| Crystal | Symmetry | Case | Functional | Result |
|---|---|---|---|---|
| delta-HgTi$_{3}$ | Pm-3m | - | r2SCAN with spin–orbit coupling | spin magnetisation 0.31 T |
| Pd$_{2}$RuV | P4/mmm | constrained to the VRuCo$_{2}$ lattice | DFT (PBEsol) | density of states within about 0.2 eV of the Fermi level 0.711 states/eV per atom; mean Fermi velocity 3.722 10⁵ m/s; shear modulus (Hill average) 235.8 GPa; Young's modulus (Hill average) 622.2 GPa; elastic constant C11 758.2 GPa; elastic constant C12 462.2 GPa |